Simulation summary

r2SCAN meta-GGA run on CuGa2Pd6 [P4_2/mnm] finished: volume-normalised absorption cross-section of a small spherical particle in water over 400–700 nm = 21 μm²/μm³, volume-normalised absorption cross-section of a small spherical particle in water over 700–1350 nm = 4.9 μm²/μm³